the rhodium hafnium sulfide RhHf3S6 (No. 148) was studied in r2SCAN meta-GGA, where its unit cell volume (hexagonal axes) equals 588.6 Å³ and its number of formula units Z equals 3.

the zinc oxide ZnO (No. 87) was studied in HSE06 hybrid DFT, where its unit cell volume (16 atoms) equals 226.9 Å³.